Within r2SCAN+U, BaCaTiF7 (P21/c) is found to have a conduction-band density-of-states effective mass of 28 m₀, an effective density of states in the conduction band at 300 K of 3.7e+21 cm⁻³, an energy offset of the next same-spin conduction band of 0.00 eV, a spin splitting between the conduction band edges of 0.64 eV, a hole DOS effective mass of 20 m₀ and a 300 K effective density of valence-band states NV of 2.2e+21 cm⁻³. Within r2SCAN+rVV10, Rb2Pt3Se4 (Fmmm, no. 69) is found to have an energy above the ground-state hull of 15 meV per atom, a cohesive energy of 4.19 eV per atom, a theoretical density of 7.42 g/cc and a formation energy per atom including spin-orbit coupling of -0.738 eV per atom. Within r2SCAN+rVV10, Sb2F13 (P-1) is found to have a C11 of 27.2 GPa, a C12 of 5.7 GPa, a C13 of 10.1 GPa, a C22 of 22.0 GPa, a C23 of 11.5 GPa and a C33 of 30.9 GPa. ScRuZn5 (P4/mmm, no. 123) was studied in vdW-DF2, where its formation enthalpy equals -0.19 eV per atom.